DFT results

Within DFT-r2SCAN, monoclinic aluminum(III) oxide (space group C2/c) is found to have an energy above hull (E_hull) of 21 meV per atom, a crystal binding energy relative to isolated atoms of 6.43 eV/atom and a density ρ of 3.66 g cm⁻³. In the lab, Al2O3 (R-3c) shows a density of 3.98 g/cm³ (ceramic, sintered). In the lab, Al2O3 (phase not stated) shows a cohesive energy of 3076 kJ/mol, or 6.3761 eV per atom (298 K, enthalpy of atomisation at 298.15 K). Within DFT-r2SCAN, Ge3Ir2Te3 (space group R-3) is found to have an energy above hull (E_hull) of 0.0 meV per atom, a crystal binding energy relative to isolated atoms of 4.49 eV/atom, a density ρ of 8.95 g cm⁻³ and a spin-orbit-corrected formation energy per atom of -0.384 eV/atom. Within r2SCAN+rVV10, monoclinic Na3Bi2PuTe6 (space group C2/m) is found to have an energy above hull (E_hull) of 3 meV per atom, a crystal binding energy relative to isolated atoms of 3.15 eV/atom, a density ρ of 6.39 g cm⁻³ and a spin-orbit-corrected formation energy per atom of -0.827 eV/atom. NaMgRhH6 (space group F-43m) was studied in DFT-r2SCAN, where its energy above hull (E_hull) equals 0.0 meV per atom, its crystal binding energy relative to isolated atoms equals 2.85 eV/atom and its density ρ equals 3.31 g cm⁻³. monoclinic Sr2BiPuO6 (space group C2/m) was studied in DFT-r2SCAN, where its energy above hull (E_hull) equals 59 meV per atom, its crystal binding energy relative to isolated atoms equals 5.30 eV/atom, its density ρ equals 7.56 g cm⁻³ and its spin-orbit-corrected formation energy per atom equals -2.667 eV/atom. monoclinic AgHg2GaF8 (space group C2/m) was studied in DFT-r2SCAN, where its energy above hull (E_hull) equals 44 meV per atom, its crystal binding energy relative to isolated atoms equals 3.08 eV/atom, its density ρ equals 6.86 g cm⁻³ and its spin-orbit-corrected formation energy per atom equals -1.927 eV/atom. monoclinic LiCdInO3 (space group P2_1/m) was studied in DFT-r2SCAN, where its energy above hull (E_hull) equals 52 meV per atom, its crystal binding energy relative to isolated atoms equals 3.93 eV/atom and its density ρ equals 6.51 g cm⁻³. Within DFT-r2SCAN, monoclinic LaInS3 (space group P2_1/m) is found to have an energy above hull (E_hull) of 45 meV per atom, a crystal binding energy relative to isolated atoms of 4.65 eV/atom and a density ρ of 4.85 g cm⁻³. Experiment gives LaInS3 (orthorhombic, Pbam) a density of 4.58 g/cm³ (X-ray density). tetragonal Tl2SeBr2Cl4 (space group I4/m) was studied in r2SCAN+rVV10, where its energy above hull (E_hull) equals 2 meV per atom, its crystal binding energy relative to isolated atoms equals 2.51 eV/atom, its density ρ equals 5.30 g cm⁻³ and its spin-orbit-corrected formation energy per atom equals -0.730 eV/atom. Within r2SCAN+rVV10, cubic K6YbBr8 (space group Fm-3m) is found to have an energy above hull (E_hull) of 10 meV per atom, a crystal binding energy relative to isolated atoms of 3.33 eV/atom, a density ρ of 3.17 g cm⁻³ and a spin-orbit-corrected formation energy per atom of -2.008 eV/atom. Within r2SCAN+rVV10, K2NaLiTe2 (space group Ibam) is found to have an energy above hull (E_hull) of 16 meV per atom, a crystal binding energy relative to isolated atoms of 2.82 eV/atom, a density ρ of 3.16 g cm⁻³ and a spin-orbit-corrected formation energy per atom of -1.212 eV/atom. Within r2SCAN+rVV10, RbAcSe2 (space group R-3m) is found to have an energy above hull (E_hull) of 0.0 meV per atom, a crystal binding energy relative to isolated atoms of 4.61 eV/atom, a density ρ of 5.44 g cm⁻³ and a spin-orbit-corrected formation energy per atom of -2.090 eV/atom. cubic Fr2AgAlF6 (space group Fm-3m) was studied in DFT-r2SCAN, where its energy above hull (E_hull) equals 0.0 meV per atom, its density ρ equals 6.74 g cm⁻³ and its spin-orbit-corrected formation energy per atom equals -3.007 eV/atom. Within r2SCAN+U, orthorhombic BaCu2Ge2O7 (space group Pnma) is found to have an energy above hull (E_hull) of 0.0 meV per atom and a density ρ of 5.19 g cm⁻³. monoclinic TlUGeO5 (space group C2/c) was studied in r2SCAN+U, where its energy above hull (E_hull) equals 24 meV per atom and its density ρ equals 7.49 g cm⁻³. tetragonal Li5NiOF5 (space group P4/mmm) was studied in r2SCAN+U, where its energy above hull (E_hull) equals 37 meV per atom and its density ρ equals 3.41 g cm⁻³. Within DFT-r2SCAN, tetragonal Rb2NpO4 (space group I4/mmm) is found to have an energy above hull (E_hull) of 0.0 meV per atom, a crystal binding energy relative to isolated atoms of 5.17 eV/atom, a density ρ of 6.02 g cm⁻³ and a spin-orbit-corrected formation energy per atom of -2.741 eV/atom. Within r2SCAN+rVV10, triclinic C20H16N4O16Pr2 (space group P-1) (remark: 4f levels left out) is found to have an energy above hull (E_hull) of 137 meV per atom and a density ρ of 2.45 g cm⁻³. Within r2SCAN+rVV10, monoclinic KPb2NpBr8 (space group P2/m) is found to have an energy above hull (E_hull) of 73 meV per atom, a crystal binding energy relative to isolated atoms of 3.44 eV/atom, a density ρ of 5.02 g cm⁻³ and a spin-orbit-corrected formation energy per atom of -1.382 eV/atom. orthorhombic K8Sb2Po (space group Immm) was studied in r2SCAN+rVV10, where its energy above hull (E_hull) equals 0.0 meV per atom, its crystal binding energy relative to isolated atoms equals 2.10 eV/atom, its density ρ equals 2.90 g cm⁻³ and its spin-orbit-corrected formation energy per atom equals -0.675 eV/atom. orthorhombic La4O4S3 (space group Amm2) was studied in DFT-r2SCAN, where its energy above hull (E_hull) equals 1 meV per atom, its crystal binding energy relative to isolated atoms equals 6.42 eV/atom and its density ρ equals 5.38 g cm⁻³. Within DFT-r2SCAN, monoclinic Na2Ca3NpO6 (space group C2/m) is found to have an energy above hull (E_hull) of 0.0 meV per atom, a crystal binding energy relative to isolated atoms of 5.43 eV/atom, a density ρ of 5.03 g cm⁻³ and a spin-orbit-corrected formation energy per atom of -2.944 eV/atom. orthorhombic Sr4(CN2)N2 (space group Pnma) was studied in DFT-r2SCAN, where its energy above hull (E_hull) equals 0.0 meV per atom, its crystal binding energy relative to isolated atoms equals 4.61 eV/atom and its density ρ equals 4.12 g cm⁻³. Within DFT-r2SCAN, trigonal CaRh2P2 (space group P3_221) is found to have an energy above hull (E_hull) of 0.0 meV per atom, a crystal binding energy relative to isolated atoms of 5.05 eV/atom and a density ρ of 5.80 g cm⁻³. Within DFT-r2SCAN, rhombohedral Mg2InCr3S8 (space group R-3m) is found to have an energy above hull (E_hull) of 18 meV per atom, a crystal binding energy relative to isolated atoms of 4.03 eV/atom and a density ρ of 3.46 g cm⁻³. Within r2SCAN+rVV10, C9H27Si3Sn (space group R32) is found to have an energy above hull (E_hull) of 64 meV per atom, a crystal binding energy relative to isolated atoms of 3.95 eV/atom, a density ρ of 1.23 g cm⁻³ and a spin-orbit-corrected formation energy per atom of -0.190 eV/atom. Within r2SCAN+rVV10, trigonal W3(PO4)2(P2O7)3 (space group P-3c1) is found to have an energy above hull (E_hull) of 108 meV per atom, a crystal binding energy relative to isolated atoms of 5.57 eV/atom, a density ρ of 3.91 g cm⁻³ and a spin-orbit-corrected formation energy per atom of -2.159 eV/atom. Zn2FeWO6 (space group P21/c) was studied in r2SCAN+U, where its energy above hull (E_hull) equals 85 meV per atom and its density ρ equals 7.31 g cm⁻³. otavite (CdCO3) (space group R-3c) was studied in DFT-r2SCAN, where its energy above hull (E_hull) equals 0.0 meV per atom, its crystal binding energy relative to isolated atoms equals 4.95 eV/atom and its density ρ equals 4.98 g cm⁻³. Experimentally, it has a density of 5.0265 g/cm³ (calcite type (otavite), 299 K, X-ray diffraction). Within r2SCAN+rVV10, rhombohedral Ba2NAt (space group R-3m) is found to have an energy above hull (E_hull) of 0.0 meV per atom, a density ρ of 6.41 g cm⁻³ and a spin-orbit-corrected formation energy per atom of -1.141 eV/atom. orthorhombic SrCa2WN4 (space group Pbca) was studied in DFT-r2SCAN, where its energy above hull (E_hull) equals 0.0 meV per atom, its crystal binding energy relative to isolated atoms equals 5.39 eV/atom, its density ρ equals 5.08 g cm⁻³ and its spin-orbit-corrected formation energy per atom equals -1.248 eV/atom. rhombohedral AuCrS2 (space group R3m) was studied in DFT-r2SCAN, where its energy above hull (E_hull) equals 176 meV per atom, its crystal binding energy relative to isolated atoms equals 3.78 eV/atom, its density ρ equals 7.18 g cm⁻³ and its spin-orbit-corrected formation energy per atom equals -0.566 eV/atom.